At the r2SCAN + SOC level, holes in Sb4Se3 [R-3m] (remark: The undoped crystal's own electrons and holes change the coefficient by 10 μV/K or more up to 10²⁰ per cm³ at 300 K, up to 10²⁰ at 600 K and up to 10²⁰ at 900 K, and the second set's often at heavier doping and lower temperature too. Those values, of which some even have their sign reversed, hang on the overlap, and on giving electrons and holes the same relaxation time. r2SCAN can close a real gap. HSE06 gives these bands no gap) shows a thermoelectric power (TEP) at 900 K with doping of 1e+21 per cubic centimetre of 17 μV/K.

According to r2SCAN+rVV10, C26H30N2NiO4P2S4 [P-1] has a magnetic moment of 0.03 μ_B/atom.

According to r²SCAN, cubic double perovskite Ba2MgReO6 (remark: has imaginary modes; may be too low, without LO-TO splitting) has a max. phonon frequency of 789 cm^-1.

According to r2SCAN shifted to the HSE06 gap + SOC, SrBi2S4 [R-3m] has a calculated absorption edge offset above Eg of 0.10 eV, a direct optical absorption onset E_onset at 10 μm⁻¹ of 2.06 eV, a 589 nm absorption coefficient due to k-conserving transitions of 13 per μm and a η_max of an ideal 0.5 μm thick solar cell (direct transitions only) of 29.5 %.

At the r2SCAN with HSE06 band edges level, a substitutional Ho impurity at the Na site in Na2Ba2UO2S4 [P-1] (at the chemical potential limit most favorable to the defect) (remark: further charges may be stable) shows a defect formation energy ΔHD,q (q = +2, EF = EV) of -2.09 eV and a defect formation energy ΔHD,q (q = +1, EF = EV) of -1.00 eV.

At the r²SCAN level, DyIrGe2 [Immm] shows a volume of 18.8 Å3/atom.

At the r²SCAN level, La2CoGe [P21/m] shows an electron occupation of the 5d subshell per lanthanum atom of 2.2, an EF-referenced center of mass of the occupied La 5d partial DOS of -1.70 eV, an electron occupation of the 4f subshell per lanthanum atom of 0.2, an EF-referenced center of mass of the occupied La 4f partial DOS of -1.22 eV, an electron occupation of the 3d subshell per cobalt atom of 7.8 and an EF-referenced center of mass of the occupied Co 3d partial DOS of -1.96 eV.

At the r²SCAN level, ScPt2Zn4 [P42/mnm] shows a ⟨V_Bader⟩(Sc) of 11.8 Å3, a ⟨V_Bader⟩(Pt) of 24.6 Å3 and a ⟨V_Bader⟩(Zn) of 12.6 Å3.

At the PBEsol level, RbTl3I4 [Cmmm] shows a calculated minimum direct energy gap of 2.137 eV.

At the r²SCAN level, Y5In2As [I4/mcm] shows a mean atoms-in-molecules (AIM) charge on Y of 1.31 e, a mean atoms-in-molecules (AIM) charge on In of -2.13 e and a mean atoms-in-molecules (AIM) charge on As of -2.02 e.

According to r2SCAN+rVV10, C10H14Cl6N4Sn [P-1] has an energy above the ground-state hull of 147 meV/atom, a crystal binding energy relative to isolated atoms of 4.41 eV atom⁻¹, a crystallographic density Dx of 2.01 g/cm^3 and a formation enthalpy with spin-orbit coupling of -0.404 eV atom⁻¹.

According to PBEsol, Al2SiTe [I-42d] has a lowest Γ-point phonon frequency excluding acoustic modes (imaginary reported as negative) of 69.34 cm^-1, a κl,avg (300 K) of 13.36 W/(m·K), a basal-plane (⊥ c) lattice thermal conductivity at T = 300 K of 13.60 W/(m·K), a κL along the c axis at 300 K of 12.88 W/(m·K) and an orientation-averaged phonon thermal conductivity at 300 K for isotopically pure material of 13.86 W/(m·K).

At the r²SCAN level, HP2-SiS2 shows a me* of 0.99 m₀.

According to optB86b-vdW, a neutral Sc-site vacancy in ScRu2P2 [I4/mmm] (25-atom simulation cell) has an electronic density of states near the Fermi level (within about 0.4 eV) of 0.412 states/eV per atom.

According to r²SCAN, CsCl-type RuSi [Pm-3m] has a Drude plasma frequency of 5.7 eV, a root mean square electron velocity on the Fermi surface of 1.18 ×10⁶ m/s, a DOS at EF summed over both spin channels of 0.11 per eV per atom, an electron–phonon coupling constant λ of 0.15, a transport e-ph coupling strength (λtr) of 0.16 and a phonon energy at which the cumulative transport electron-phonon coupling reaches half its total of 17 meV.

According to r2SCAN+rVV10, Cs2GeB4S9 [C2] has a germanium electric field gradient (Vzz) of -3.08 ×10²¹ V/m², a (Vxx − Vyy)/Vzz at the Ge site of 0.64, a Ge quadrupolar coupling constant CQ (absolute value) of 14.6 MHz and a highest zero-field quadrupole resonance frequency of the Ge nuclei of 2.35 MHz.